| formula | theory | result |
|---|---|---|
| Fm-3m YP(100) on F-43m InAs(100) | r2SCAN+rVV10 | shortest distance across the interface 2.64 Å; interface dipole -0.543 eV |
| R3c BiAlO3(11-20) on Cc Cu2GeSe3(010) | r2SCAN+rVV10 | shortest distance across the interface 1.78 Å |
| trigonal Ta2C(10-10) on top of cubic BAs(110) | r2SCAN+rVV10 | shortest distance across the interface 2.14 Å; interface dipole -0.368 eV |
| cubic Mo(110) on top of tetragonal ZrO2(100) | r2SCAN+rVV10 | shortest distance across the interface 2.22 Å; interface dipole 1.94 eV |
| P4/mmm TiAl(001) on Pnma Cd2GeAs4(001), fit 2 | r2SCAN+rVV10 | shortest distance across the interface 2.59 Å; interface dipole -0.0625 eV |
| orthorhombic Pd7Se4(100) on top of orthorhombic AlInN2(010) [wurtzite (10-10)] | r2SCAN+rVV10 | shortest distance across the interface 1.93 Å |
| tetragonal CuAl2(101) on top of trigonal GeO2(10-11) | r2SCAN+rVV10 | shortest distance across the interface 1.75 Å |
| trigonal PdTe2(0001) on top of tetragonal InPS4(100) | r2SCAN+rVV10 | shortest distance across the interface 2.84 Å; interface dipole -0.660 eV |
| I4/mmm WSi2(110) on Fm-3m K2PdCl6(111) | r2SCAN+rVV10 | shortest distance across the interface 2.37 Å; interface dipole -1.79 eV |
| Pm-3m RuAl(100) on Ia-3 Y2O3(110), fit 2 | r2SCAN+rVV10 | shortest distance across the interface 2.05 Å; interface dipole 2.05 eV |
| cubic MgAl2O4(100) on top of cubic AgBr(100) | r2SCAN+rVV10 | shortest distance across the interface 2.14 Å |
| Pm-3m TaIr3(100) on P4/nmm TmOI(001) | r2SCAN+rVV10 | shortest distance across the interface 2.88 Å; interface dipole 1.21 eV |
| tetragonal TiAl3(001) on top of orthorhombic La3TaO7(001), coincidence cell 2 | r2SCAN+rVV10 | shortest distance across the interface 1.89 Å |
| cubic C(110) on top of orthorhombic Rh2S3(010) | r2SCAN+rVV10 | shortest distance across the interface 1.78 Å |
| hexagonal RhTe(10-11) on top of monoclinic As2Se3(010) | r2SCAN+rVV10 | shortest distance across the interface 2.34 Å |
| C2/c ZrMo2O8(20-1) on Fd-3m C(111) | r2SCAN+rVV10 | shortest distance across the interface 1.36 Å |